First-principles data

Q: What does r²SCAN+U give for V2NbO6 (No. 1)?
A: The magnetic moment is 0.00 μB per formula unit.

Task: estimate the HSEsol result for Y7Cu16Sc8GaTe32 (Cm).
Answer: magnetic moment 0.00 μB/formula unit

Task: estimate the r2SCAN result for Fe7Hf2 (No. 12).
Answer: net moment 15.67 μB/formula unit

Task: estimate the r²SCAN+U+rVV10 result for MoHgCl6 (No. 2).
Answer: magnetic moment 0.00 μB/formula unit